Calculated properties

Crystal; Symmetry; System; Theory; Remark; Result
orthorhombic PdS2; Pbca; N on S's site; HSE06; -; "transition level above valence band (0/-1) 0.66 eV; transition level below conduction band (0/-1) 0.20 eV"
Ba1 O8 P2 Sn1; C2/m, #12; N-for-O substitution, Wyckoff position 8j (0.02, 0.26, 0.31); HSE06; -; "transition level above valence band (0/-1) 2.61 eV; transition level below conduction band (0/-1) 3.33 eV"
In1 Li1 Mo3 O8; P3m1, #156; Li-on-In antisite; HSE06; further charges may be stable; "transition level above valence band (-1/-2) 0.96 eV; transition level below conduction band (-1/-2) 1.72 eV"
monoclinic HfO2; P21/c; Lu on Hf's site next to Mg on Hf's site; HSE06; "the host may rearrange around Lu_Hf–Mg_Hf(+2); the host may rearrange around Lu_Hf–Mg_Hf(+1)"; "transition level above valence band (+2/+1) 0.22 eV; transition level below conduction band (+2/+1) 5.46 eV"